Simulation summary

When Ra3SrCa2Mo2O12 (P-4m2) is calculated with r2SCAN meta-GGA, the energy separation between the two highest valence bands is 0.00 eV.